Calculated properties

SG4 run on rubidium strontium cadmium sulfide Rb2SrCd2S4 (C2/m) finished: cell volume (18 atoms) = 505.1 Å³
DFT (PBEsol) run on HfTiNiSi3 (Amm2) finished: volume of the conventional unit cell = 175.0 Å³, number of atoms in the cell = 12
r2SCAN+SOC run on Ti6RuRh intermetallic (I4/mmm) finished: volume of the unit cell = 252.1 Å³, number of formula units Z = 2
DFT (PBEsol) run on IrRhCdAl intermetallic (F-43m) finished: unit-cell volume = 236.5 Å³, number of formula units Z = 4
PET-OMAD-S (machine-learned potential) run on GaInNSb (Pmc21) finished: unit cell volume (Z = 2) = 167.3 Å³, volume per atom = 20.91 Å³
r2SCAN meta-GGA run on sodium iron sulfide Na2FeS2 (Ibam) finished: volume of the conventional unit cell = 406.4 Å³, number of formula units Z = 4, volume per atom = 20.32 Å³
r2SCAN meta-GGA run on BaCd2N4SrZn2 (Amm2) finished: unit cell volume (20 atoms) = 356.3 Å³
DFT (PBE) run on Be2Cd2S3Te (P3m1) finished: unit-cell volume (8 atoms) = 176.6 Å³
r2SCAN meta-GGA run on barium beryllium phosphide BaBe2P2 (I4/mmm) finished: cell volume V (10 atoms) = 181.0 Å³
DFT (PBEsol) run on SnPb2O4 (Pmc21) finished: cell volume (Z = 4) = 504.1 Å³
rev-vdW-DF2 run on potassium copper arsenide KCu4As2 (R-3m) finished: unit cell volume (hexagonal axes) = 376.9 Å³, number of atoms in the cell = 21
r2SCAN meta-GGA run on EuH2Si (Pnma) finished: unit cell volume = 220.6 Å³, number of atoms in the cell = 16
DFT (PBEsol) run on KSF (P-3m1) finished: volume of the unit cell (9 atoms) = 122.0 Å³
r2SCAN meta-GGA run on nickel indium germanide NiInGe (Cmce) finished: volume of the conventional unit cell = 407.3 Å³, number of formula units Z = 8
DFT (PBE) run on Ge4Si3Zr (Amm2) finished: volume of the conventional unit cell (Z = 2) = 385.2 Å³, volume per atom = 24.08 Å³
PET-OMAD-S (machine-learned potential) run on YPbS2 (P4/mmm) finished: volume of the conventional unit cell = 92.17 Å³, number of atoms in the cell = 4, volume per atom = 23.04 Å³
PET-MAD-S 1.6 (machine-learned potential) run on lead cadmium selenide PbCd4Se5 (Imm2) finished: conventional cell volume = 615.4 Å³, number of formula units Z = 2, volume per atom = 30.77 Å³
PET-MAD (a learned potential that was trained on r2SCAN), at its own relaxed structure and not DFT's run on sodium triborate (P21/c) finished: unit cell volume = 1189 Å³, number of atoms in the cell = 108
PET-OMat-S (machine-learned potential) run on scandium indium aluminum nitride ScInAl2N4 (Pm) finished: unit-cell volume = 103.4 Å³, number of atoms in the cell = 8
DFT-LDA run on SiO2 (C2) finished: unit cell volume = 407.9 Å³, number of atoms in the cell = 24
HSE06 hybrid DFT run on L10 RhV finished: cell volume = 26.35 Å³, number of atoms in the cell = 2
DFT (PBE) run on niobium monophosphide (I41md) finished: unit cell volume (Z = 4) = 127.8 Å³
PET-OMat-S (machine-learned potential) run on rhenium molybdenum oxide ReMoO6 (P4/mbm) finished: volume of the conventional unit cell (Z = 2) = 219.6 Å³
PET-OMat-S (machine-learned potential) run on MgSnBi2 intermetallic (I-42d) finished: unit cell volume (16 atoms) = 627.5 Å³